Within DFT (LDA), Al3PAs2 in P3m1 is found to have a harmonic average of the effective mass of holes over crystal directions of 0.269 m_e. Within DFT (r2SCAN), rhombohedral Ca2Ag3Al14 in R-3m, rhombohedral is found to have a ρ_calc of 3.72 g/cm3, a decomposition energy (negative if stable) of 81 meV/atom, an atomization energy per atom of 3.40 eV atom⁻¹ and a total DOS at the Fermi energy of 0.41 per eV per atom. Within PET-OMAD-S (machine-learned potential), ScAlN2 in P4/mmm is found to have a shear modulus (VRH average) of 173.4 GPa, an E_Hill of 406.4 GPa, a maximum zone-centre vibrational frequency of the computational cell of 624.8 cm⁻¹, an enthalpy of mixing ΔH_mix from the Fm-3m end members ScN and AlN of 186.7 meV/atom, a Hill-averaged Poisson ratio of 0.172 and a longitudinal sound speed in the polycrystalline material of 10.23 km s⁻¹. MgPt2Te6 in P-3m1 was studied in rev-vdW-DF2, where its magnetization M equals 0.00 μB per atom. WVN2 in P-6m2 was studied in DFT (r2SCAN), where its minimum optical phonon frequency ω_min at the Γ point (imaginary modes negative) equals 212.2 cm⁻¹, its phonon-induced electrical resistivity parallel to the basal plane at room temperature equals 17.93 μΩ-cm, its c-axis electron-phonon resistivity at room temperature equals 14.27 μΩ-cm, its dimensionless electron–phonon coupling λel-ph equals 0.530 and its electronic mean free path at room temperature equals 5.423 nm. Within DFT (r2SCAN), tetragonal Mn6Pt9Cu2Ga2 in P4mm, tetragonal is found to have a volume per atom of 14.8 Å3/atom. Within DFT (PBEsol), tetragonal ScZrN2 in P4/mmm, tetragonal is found to have a ρ_calc of 5.96 g/cm3 and a total DOS at the Fermi energy of 0.22 per eV per atom. Within PET-OMat-S+D3(BJ) (machine-learned potential), an atomically thin sheet of rhombohedral MnBi2Te4 in R-3m, rhombohedral (1L) is found to have a cleaving energy of 0.41 J m⁻². Within DFT (r2SCAN), sanguite (KCuCl3) is found to have a magnetization M of 0.00 μB per atom. tetragonal Ca2HgN2 in I4/mmm, tetragonal was studied in r²SCAN+rVV10, where its volume per atom equals 16.9 Å3/atom. Within r²SCAN+U, monoclinic Ca3Hg5Fe2O10 in Cm, monoclinic is found to have a ΔHf of -1.59 eV atom⁻¹. cubic NaZrIrSn in F-43m, cubic was studied in DFT (r2SCAN), where its ρ_calc equals 9.78 g/cm3 and its atomization energy per atom equals 4.83 eV atom⁻¹. tetragonal PbTh2ON in I-4m2, tetragonal was studied in DFT (r2SCAN), where its ρ(300 K) for 8 nm × 8 nm wire from r2SCAN equals 32.6 μΩ-cm. In experiments on CaB2O4 (calciborite, Pccn), the density is 2.878 g/cm³. monoclinic CaB2O4 in C2/c, monoclinic was studied in DFT (r2SCAN), where its ρ_calc equals 2.72 g/cm3, its decomposition energy (negative if stable) equals 25 meV/atom and its atomization energy per atom equals 6.60 eV atom⁻¹. Within r²SCAN+D4, CdB21N21 in P-6 is found to have a volume per atom of 11.8 Å3/atom. Within DFT (PBEsol), matlockite-type BaFBr (remark: without LO-TO splitting) is found to have an ω_max(Γ) of 264 cm⁻¹.